First-principles data

1. Au₅Pd₆Hf in Cmmm: r²SCAN bare plasma frequency ωpl 4.76 eV, √⟨v_F²⟩ 6.60 ×10⁵ m/s, ρ·λ 15.4 ×10⁻¹⁶ Ω m², lowest plasma frequency ωp 4.66 eV, maximum plasma frequency 4.87 eV, ρλ product along the best axis 14.8 ×10⁻¹⁶ Ω m²